Computed values

[r²SCAN] Ba5O6 in I4mm: electronic contribution to the dielectric constant = 3.80, frequency of the softest optical mode at the Brillouin-zone center = 37 cm^-1, top of the phonon spectrum at Γ with the LO–TO correction applied = 913 cm^-1, average polar-mode frequency ⟨ω⟩ = 128 cm^-1
[r²SCAN] CsKLiGaF6 in P4/nmm: electronic contribution to the dielectric constant = 2.18, frequency of the softest optical mode at the Brillouin-zone center = 57 cm^-1, top of the phonon spectrum at Γ with the LO–TO correction applied = 571 cm^-1, average polar-mode frequency ⟨ω⟩ = 156 cm^-1